Simulation summary

Task: estimate the HSE12s+SOC result for FeTa6P2 (P-62m).
Answer: unit cell volume 139.2 Å³, number of formula units Z 1 and volume per atom 15.47 Å³

Task: estimate the SevenNet-l3i5 (machine-learned potential) result for Ni2TaAl (P4/mmm).
Answer: unit cell volume 52.89 Å³ and number of formula units Z 1